Computed values

DFT (r2SCAN) predicts that the (001) facet of Cu17Ge2Ni (space group Pmm2) has an adsorption energy of whole H2O in r2SCAN of -0.57 eV.